DFT (r2SCAN) gives AuGdNd2O6 (#2) a volume of 14.8 Å³ per atom.

DFT (r2SCAN) predicts that LaTiAs (P4/nmm) has a volume of 23.0 Å³ per atom.

r²SCAN+rVV10 predicts that ZnInGaTe2Se2 (P1) (at 300 K) has a cubic forces at classical thermal displacements percent of harmonic of 19, a four phonon percent of heat carrying phonons scattering of 9 and a tunnelling percent of conductivity of 1.

DFT (r2SCAN) gives GaPt2LaSi (#129) a volume of 18.9 Å³ per atom.

HISS predicts that full-Heusler AlFeCo2 (-3% biaxial strain parallel to (001), zero out-of-plane strain) has a calculated band gap of 0.00 eV.

r²SCAN+rVV10 predicts that Cu2ZnSiSe4 (I-42m) has a density of 5.34 g/cm³, an energy above competing phases of 6 meV/atom and a cohesive energy of 3.67 eV/atom. In experiments on Cu2ZnSiSe4 (orthorhombic, Pmn21), the density is 5.25 g/cm³ (calculated from lattice parameters).

HSE06+D3 predicts that C5H4N2O2 (#11) (under uniaxial strain of -3% in the [010] direction, other dimensions fixed) has a calculated smallest direct gap of 4.391 eV, an energy relative to the unstrained cell of 0.878 meV/atom and a uniaxial stress, positive in tension of -0.761 GPa.

DFT (r2SCAN) predicts that La2Pd4CuSn3 (P-4m2) has a permittivity at 633 nm (ε1) of -1.1 and a permittivity at 633 nm (ε2) of 13.

rVV10 predicts that RuRh (#221) (remark: doubtful) has a volume of 14.8 Å³ per atom.

hybrid DFT (HSE06) gives Pd3HoS4 (#223) (remark: 4f levels left out) a calculated band gap of 0.00 eV.

r²SCAN+rVV10 with HSE06 band edges predicts that H in an interstitial position (H_i) in cadmium telluromolybdate (#113) has a zero phonon line (hole capture at charge 0) of 3.06 eV, a relaxation energy (hole capture at charge 0) of 1.16 eV, a mean phonon energy (hole capture at charge 0) of 65 meV, a lower bound on the Huang Rhys factor (hole capture at charge 0) of 17.8, a classical barrier to nonradiative capture (hole capture at charge 0) of 0.78 eV and an emission peak if radiative (hole capture at charge 0) of 1.90 eV.

r²SCAN+rVV10 gives Bi2Sr6SbI3 (#12) an electrons per atom (filled shells, Bi 6s) of 1.8, a band centre from the valence band top (filled shells, Bi 6s) of -9.38 eV, an electrons per atom (filled shells, Bi 6p) of 5.0, a band centre from the valence band top (filled shells, Bi 6p) of -0.73 eV, an electrons per atom (filled shells, Sb 5s) of 1.8 and a band centre from the valence band top (filled shells, Sb 5s) of -7.85 eV.

MS2 predicts that Ga16Os7Zr6 (#225) has a net magnetic moment of 0.00 μB per atom.

r²SCAN+D4 gives the (0001) surface of VTe2 (P-3m1) a surface energy of 0.16 J/m².

r²SCAN+rVV10 predicts that Cr2Rb2Te2S (#10) has a formation energy of -0.83 eV per atom.

DFT (r2SCAN) predicts that V6SiP (Pm-3) has an elastic constant (C11) of 347 GPa, an elastic constant (C12) of 149 GPa and an elastic constant (C44) of 107 GPa.